Computed values

| Compound | Space group | System | Functional | Remark | Result |
|---|---|---|---|---|---|
| Ba2Ca2As2O | I4/mmm | electrons | r2SCAN + spin-orbit coupling | The undoped crystal's own electrons and holes change the coefficient by 10 μV/K or more up to 10¹⁸ per cm³ at 900 K, and the second set's often at heavier doping and lower temperature too. Those values hang on the gap, and on giving electrons and holes the same relaxation time. r2SCAN usually makes a gap too narrow. HSE06 gives these bands a gap of 0.97 eV | peak thermoelectric power factor per relaxation time at 300 K 2.9 ×10¹⁰ W/(m K² s); peak thermoelectric power factor per relaxation time at 600 K 7.7 ×10¹⁰ W/(m K² s); peak thermoelectric power factor per relaxation time at 900 K 13 ×10¹⁰ W/(m K² s) |
| SiC | P-6m2 | -1% uniaxial strain along [11-20] | vdW-DF3-opt1 | - | strain-induced change in total energy 2.074 meV per atom; axial stress under uniaxial loading (tensile positive) -4.729 GPa |
| RbNa2NpO5 | Immm | - | r2SCAN meta-GGA | elastically unstable | volumetric mass density 5.21 g/cm3 |
| monoclinic lithium metaarsenate(110) surface | C2/c | outermost layer O, subsurface Li | r2SCAN meta-GGA | - | calculated electronic band gap of the surface 3.65 eV |
| triclinic C₁₅H₁₃ClO₅ | P-1 | - | r2SCAN+rVV10 shifted to the HSE06 gap | - | long-wavelength limit of the optical refractive index n_∞ 1.81; ε_∞ 3.27; index of refraction at 589 nm 1.90; Δn(λ → ∞) 0.463; optical birefringence at 589 nm 0.610; Abbe's number 9.9 |
| rhombohedral MgZnSe₂ | R3m | - | DFT (PBEsol) | - | minimum optical phonon frequency ω_min at the Γ point (imaginary modes negative) 49.54 cm^-1; mean high-frequency relative permittivity 6.013; directionally averaged lattice thermal conductivity κ_L at 300 K 11.30 W/(m·K); κ_L perpendicular to c at 300 K 11.79 W/(m·K); c-axis lattice thermal conductivity at 300 K 10.33 W/(m·K); κ_l,avg (300 K, no isotope scattering) 11.85 W/(m·K) |
| orthorhombic KNaSnS₃ | Cmcm | - | r2SCAN+rVV10 | - | conduction-band effective mass 0.40 m_0 |
| monoclinic Ga₂SeS | Cm | -3% axial strain along [100] at fixed cross-section | PET-OMat-S+D3(BJ) (machine-learned potential) | doubtful: it relaxed to a cell whose proportions differ from the given one's by over 8% | strain-induced change in total energy 7.344 meV per atom; axial stress under uniaxial loading (tensile positive) -3.499 GPa |